First-principles data

MgS₂ (No. 166) | r²SCAN+D4 | unit cell volume (hexagonal axes) 182.4 Å³ | number of formula units Z 3 | volume per atom 20.27 Å³
ordered Si₂.₅Ge₁.₅C (No. 119) | DFT (PBEsol) | cell volume 322.0 Å³ | number of atoms in the cell 20
CaSnBi2O8 (Cmmm) | DFT (PBEsol) | conventional cell volume 328.3 Å³ | number of atoms in the cell 24
YPtSi₃ (No. 10) | r2SCAN meta-GGA | unit cell volume (Z = 2) 179.3 Å³
BaZrSb₂O₆ (No. 164) | r²SCANh | volume of the unit cell 208.8 Å³ | number of formula units Z 1
CsYHgSe₃ (No. 63) | r2SCAN meta-GGA | unit cell volume 767.5 Å³ | number of atoms in the cell 24
3C-SiC (No. 216) | SCAN | unit-cell volume (8 atoms) 82.94 Å³
TiTaC (No. 160) | r2SCAN meta-GGA | unit cell volume (hexagonal axes) 121.7 Å³ | number of formula units Z 3